Task: estimate the r²SCAN result for TlCoTaS3 [P21/m].
Answer: Co magnetic moment 1.45 Bohr magnetons and Ta magnetic moment -0.17 Bohr magnetons

Q: What does r2SCAN with HSE06 band edges give for the Va_Al defect in ordered In0.125Al0.875N [No. 8] (Wyckoff site 2a, x = 0.09, y = 0, z = 0.67)?
A: The 300 K emission peak width (FWHM) for capture of a CBM electron by the -2 charge state is 0.55 eV.

Task: estimate the r²SCAN result for β1-K2ThF6 (at a temperature of 300 K).
Answer: lattice thermal conductivity along the a axis within a single 100 nm grain 1.0 W m-1 K-1, κ_L along b in a single 100 nm grain 1.0 W m-1 K-1 and lattice contribution to the thermal conductivity along c within one grain of size 100 nm 2.4 W m-1 K-1

Q: What does r²SCAN give for Ag2S2O7(001) [No. 2] (a half-occupied layer of O termination above a half-occupied layer of O and S, from the bulk band edges)?
A: The surface EA is 4.84 eV.

Task: estimate the r2SCAN+rVV10 shifted to the HSE06 gap result for ScI2Cl [C2/m].
Answer: refractive index at 589 nm at 41° to the c axis 2.13, refractive index at 589 nm for light polarized along b 2.16 and RI at 589 nm (vibration direction 23° from a) 2.32

Task: estimate the r²SCAN result for Zr2Ni3Rh3 [Pmmm].
Answer: C11 305 GPa, C12 139 GPa, C13 165 GPa, C22 293 GPa, C23 154 GPa and C33 306 GPa

Task: estimate the r²SCAN result for Mg3BeAl8O16 [P63mc].
Answer: strongest IR peak position 489 cm-1, band strength A of the most intense IR absorption 7145 km/mol, summed IR intensity ΣI_IR 20179 km/mol and wavenumber of the highest-lying longitudinal polar phonon 986 cm-1

Q: What does r2SCAN+rVV10 with HSE06 band edges give for the Va_Se defect in Re6Se7I4 [No. 161] (18b position, fractional coordinates 0.07, 0.37, 0.17)?
A: The donor level (1+/0) above E_v is 0.28 eV, the donor level (1+/0) below E_c is 2.21 eV, the acceptor level (0/1−) above E_v is 2.14 eV and the acceptor level (0/1−) below E_c is 0.35 eV.